Simulation summary

| Compound | Symmetry | Method | Result |
|---|---|---|---|
| Ca₂LaSbO₆ | P2₁/c | r²SCAN | volume of the unit cell 280.0 Å³; number of atoms in the cell 20; volume per atom 14.00 Å³ |
| LaPt₂Zn₂ | P4/mmm | optPBE-vdW | conventional cell volume (5 atoms) 101.3 Å³ |
| WMo₂Si₆ | C222 | SevenNet-0 (machine-learned potential) | cell volume (Z = 2) 244.5 Å³; volume per atom 13.59 Å³ |
| C₁₂H₉ClMnN₈ | P1̄ | r2SCAN+rVV10 | unit cell volume 681.4 Å³; number of formula units Z 2; volume per atom 10.99 Å³ |
| ZnCd5S2SeTe3 | Cm | GGA-PBEsol | unit cell volume 691.4 Å³; number of formula units Z 2 |
| L21 AuAgZn₂ | - | MACE-MPA-0 (machine-learned potential) | cell volume (16 atoms) 257.1 Å³; volume per atom 16.07 Å³ |
| Mn3MoS6 | P-1 | r²SCAN | unit cell volume 180.6 Å³; number of atoms in the cell 10; volume per atom 18.06 Å³ |
| BaBi₂Pb | P4/mmm | GGA-PBEsol | unit cell volume (Z = 1) 129.2 Å³ |
| MnNi₆Zn | P6̄m2 | MACE-MPA-0 (machine-learned potential) | cell volume 91.57 Å³; number of formula units Z 1 |
| MgGeSbAs | I2₁2₁2₁ | r²SCAN | cell volume (Z = 4) 445.7 Å³ |
| SrCe₂O₄ | P6₃/mmc | r²SCAN | unit cell volume 228.6 Å³; number of formula units Z 2; volume per atom 16.33 Å³ |
| Ti₆O₁₁ | P1 | r2SCAN+U | cell volume (34 atoms) 362.4 Å³ |